First-principles data

Compound & Space group & Functional & Result & observed \\
\hline
CdMnSnS4 & Imma, orthorhombic & r2SCAN & energy above hull 17 meV/atom; cohesive energy 3.51 eV/atom; states at Fermi level 0.06 per eV per atom; unenhanced Sommerfeld coefficient 1.05 mJ/(mol K²); density 4.42 g/cm³; formation energy with spin-orbit coupling -0.742 eV/atom & - \\
La2Ga3Ge & Pmm2, orthorhombic & r2SCAN & energy above hull 0.0 meV/atom; cohesive energy 4.23 eV/atom; states at Fermi level 0.38 per eV per atom; unenhanced Sommerfeld coefficient 5.34 mJ/(mol K²); density 6.58 g/cm³ & - \\
Ta4Nb3Co6 & R-3m, rhombohedral & r2SCAN & energy above hull 45 meV/atom; cohesive energy 6.24 eV/atom; states at Fermi level 0.88 per eV per atom; unenhanced Sommerfeld coefficient 27.0 mJ/(mol K²); density 12.14 g/cm³; formation energy with spin-orbit coupling -0.129 eV/atom & - \\
Zr4PdGa & P4/mcc, tetragonal & r2SCAN & energy above hull 17 meV/atom; cohesive energy 5.44 eV/atom; states at Fermi level 0.73 per eV per atom; unenhanced Sommerfeld coefficient 10.38 mJ/(mol K²); density 7.37 g/cm³ & - \\
Ni4GaAl3 & P4/mmm & r2SCAN & energy above hull 8 meV/atom; cohesive energy 4.63 eV/atom; states at Fermi level 0.40 per eV per atom; unenhanced Sommerfeld coefficient 7.52 mJ/(mol K²); density 6.79 g/cm³ & - \\
TcOCl2 & C2/m, monoclinic & r²SCAN+rVV10 & energy above hull 68 meV/atom; cohesive energy 4.26 eV/atom; states at Fermi level 0.39 per eV per atom; unenhanced Sommerfeld coefficient 3.68 mJ/(mol K²); density 4.14 g/cm³ & - \\
MoAl12 & Im-3, cubic & r2SCAN & energy above hull 15 meV/atom; cohesive energy 3.86 eV/atom; states at Fermi level 0.27 per eV per atom; unenhanced Sommerfeld coefficient 8.2 mJ/(mol K²); density 3.26 g/cm³ & density = 3.28 g/cm³ (pycnometric) \\
Tb2Ru3Si5 & Ibam, orthorhombic & r2SCAN & energy above hull 10 meV/atom; states at Fermi level 0.16 per eV per atom; unenhanced Sommerfeld coefficient 3.7 mJ/(mol K²); density 7.79 g/cm³ & - \\
V6MnIn & Pm-3, cubic & r2SCAN & energy above hull 95 meV/atom; cohesive energy 4.19 eV/atom; states at Fermi level 0.60 per eV per atom; unenhanced Sommerfeld coefficient 11.28 mJ/(mol K²); density 6.99 g/cm³ & - \\
Ta5V & Cmmm, orthorhombic & r2SCAN & energy above hull 56 meV/atom; cohesive energy 7.39 eV/atom; states at Fermi level 1.05 per eV per atom; unenhanced Sommerfeld coefficient 14.88 mJ/(mol K²); density 15.13 g/cm³; formation energy with spin-orbit coupling 0.012 eV/atom & - \\
SrSnSb & P4/nmm, tetragonal & r²SCAN+rVV10 & energy above hull 68 meV/atom; cohesive energy 3.45 eV/atom; states at Fermi level 0.32 per eV per atom; unenhanced Sommerfeld coefficient 2.28 mJ/(mol K²); density 5.32 g/cm³; formation energy with spin-orbit coupling -0.721 eV/atom & - \\
VIr & Cmcm, orthorhombic & r2SCAN & energy above hull 12 meV/atom; cohesive energy 6.49 eV/atom; states at Fermi level 0.34 per eV per atom; unenhanced Sommerfeld coefficient 1.60 mJ/(mol K²); density 14.77 g/cm³; formation energy with spin-orbit coupling -0.589 eV/atom & - \\
CaRhGe2 & Cmcm, orthorhombic & r2SCAN & energy above hull 88 meV/atom; cohesive energy 4.48 eV/atom; states at Fermi level 0.40 per eV per atom; unenhanced Sommerfeld coefficient 3.80 mJ/(mol K²); density 6.35 g/cm³ & - \\
La3Y3Al22 & Cm, monoclinic & r2SCAN & energy above hull 23 meV/atom; cohesive energy 4.07 eV/atom; states at Fermi level 0.30 per eV per atom; unenhanced Sommerfeld coefficient 19.9 mJ/(mol K²); density 3.76 g/cm³ & - \\
TbGa3 & Pm-3m, cubic & r2SCAN & energy above hull 44 meV/atom; states at Fermi level 0.42 per eV per atom; unenhanced Sommerfeld coefficient 3.96 mJ/(mol K²); density 7.99 g/cm³ & - \\
MnAu6Zn2 & C2/m, monoclinic & r2SCAN & energy above hull 58 meV/atom; cohesive energy 3.13 eV/atom; states at Fermi level 0.26 per eV per atom; unenhanced Sommerfeld coefficient 5.58 mJ/(mol K²); density 14.99 g/cm³; formation energy with spin-orbit coupling -0.166 eV/atom & - \\
TaCo3 & I4/mmm, tetragonal & r2SCAN & energy above hull 55 meV/atom; cohesive energy 5.58 eV/atom; states at Fermi level 0.45 per eV per atom; unenhanced Sommerfeld coefficient 4.24 mJ/(mol K²); density 12.25 g/cm³; formation energy with spin-orbit coupling -0.054 eV/atom & TaCo3 (α, Cu3Au type, Pm-3m): density = 12.25 g/cm³ (X-ray density, metastable phase, X-ray diffraction) \\
Sr3Pd2Au2Sn4 & Immm, orthorhombic & r2SCAN & energy above hull 33 meV/atom; cohesive energy 3.79 eV/atom; states at Fermi level 0.49 per eV per atom; unenhanced Sommerfeld coefficient 12.6 mJ/(mol K²); density 7.62 g/cm³; formation energy with spin-orbit coupling -0.754 eV/atom & - \\
ZrRhIn2 & I4/mmm, tetragonal & r2SCAN & energy above hull 52 meV/atom; cohesive energy 4.53 eV/atom; states at Fermi level 0.65 per eV per atom; unenhanced Sommerfeld coefficient 6.12 mJ/(mol K²); density 8.96 g/cm³ & - \\
Ti3TeSe6 & P-3m1, trigonal & r²SCAN+rVV10 & energy above hull 88 meV/atom; cohesive energy 4.43 eV/atom; states at Fermi level 0.30 per eV per atom; unenhanced Sommerfeld coefficient 7.2 mJ/(mol K²); density 5.24 g/cm³; formation energy with spin-orbit coupling -1.091 eV/atom & - \\
Ni14RuGa & Amm2, orthorhombic & r2SCAN & energy above hull 65 meV/atom; cohesive energy 4.65 eV/atom; states at Fermi level 1.14 per eV per atom; unenhanced Sommerfeld coefficient 43.0 mJ/(mol K²); density 9.40 g/cm³ & - \\
LaZnC & C2/m & r2SCAN & energy above hull 26 meV/atom; cohesive energy 4.67 eV/atom; states at Fermi level 0.76 per eV per atom; unenhanced Sommerfeld coefficient 5.37 mJ/(mol K²); density 5.88 g/cm³ & - \\
CuAg2Au5 & I4/mmm, tetragonal & r2SCAN & energy above hull 18 meV/atom; cohesive energy 3.39 eV/atom; states at Fermi level 0.26 per eV per atom; unenhanced Sommerfeld coefficient 4.88 mJ/(mol K²); density 15.66 g/cm³; formation energy with spin-orbit coupling -0.051 eV/atom & - \\
Ba2AgAu4Zn3 & P-4m2, tetragonal & r2SCAN & energy above hull 30 meV/atom; cohesive energy 3.02 eV/atom; states at Fermi level 0.41 per eV per atom; unenhanced Sommerfeld coefficient 9.6 mJ/(mol K²); density 9.80 g/cm³; formation energy with spin-orbit coupling -0.513 eV/atom & - \\
NbMnGa2 & P4/mmm, tetragonal & r2SCAN & energy above hull 11 meV/atom; cohesive energy 4.15 eV/atom; states at Fermi level 0.29 per eV per atom; unenhanced Sommerfeld coefficient 2.72 mJ/(mol K²); density 7.76 g/cm³ & - \\
Zr5Sn & Cmmm, orthorhombic & r2SCAN & energy above hull 33 meV/atom; cohesive energy 5.53 eV/atom; states at Fermi level 0.86 per eV per atom; unenhanced Sommerfeld coefficient 12.12 mJ/(mol K²); density 7.00 g/cm³; formation energy with spin-orbit coupling -0.248 eV/atom & - \\
CuCoCr4S8 & F-43m, cubic & r2SCAN & energy above hull 5 meV/atom; cohesive energy 4.21 eV/atom; states at Fermi level 0.51 per eV per atom; unenhanced Sommerfeld coefficient 16.7 mJ/(mol K²); density 4.07 g/cm³ & - \\
YScNiRh & F-43m, cubic & r2SCAN & energy above hull 93 meV/atom; cohesive energy 5.19 eV/atom; states at Fermi level 0.57 per eV per atom; unenhanced Sommerfeld coefficient 5.36 mJ/(mol K²); density 6.85 g/cm³ & - \\
Li4MgRh2Ge & P-4m2, tetragonal & r2SCAN & energy above hull 45 meV/atom; cohesive energy 3.23 eV/atom; states at Fermi level 0.27 per eV per atom; unenhanced Sommerfeld coefficient 5.12 mJ/(mol K²); density 4.93 g/cm³ & - \\
BaCuGaGe2 & I-4m2, tetragonal & r2SCAN & energy above hull 65 meV/atom; cohesive energy 3.68 eV/atom; states at Fermi level 0.18 per eV per atom; unenhanced Sommerfeld coefficient 2.15 mJ/(mol K²); density 6.53 g/cm³ & - \\
Ti4InGe7 & I-4m2 & r2SCAN & energy above hull 78 meV/atom; cohesive energy 4.39 eV/atom; states at Fermi level 0.26 per eV per atom; unenhanced Sommerfeld coefficient 7.2 mJ/(mol K²); density 6.80 g/cm³ & - \\
Fe12P5 & R32, rhombohedral & r2SCAN & energy above hull 41 meV/atom; cohesive energy 4.54 eV/atom; states at Fermi level 0.43 per eV per atom; unenhanced Sommerfeld coefficient 17.0 mJ/(mol K²); density 7.19 g/cm³ & - \\